First-principles data

| formula | symmetry | system | functional | result |
|---|---|---|---|---|
| YOF | Pnma | electrons | r2SCAN + SOC | thermoelectric power at 300 K and a carrier density of 1e+18 cm⁻³ -759 uV/K; thermoelectric power at 300 K and a carrier density of 1e+19 cm⁻³ -561 uV/K; thermoelectric power at 300 K and a carrier density of 1e+20 cm⁻³ -364 uV/K; thermoelectric power at 300 K and a carrier density of 1e+21 cm⁻³ -177 uV/K |
| Ba3CaBi2O9 | Immm | - | r2SCAN + SOC | magnitude of the valence-band spin splitting 0.00 meV; spin-splitting parameter α of the valence band 0.00 eV Å; spin splitting of the conduction band 0.00 meV; spin-splitting strength α in the conduction band 0.00 eV Å |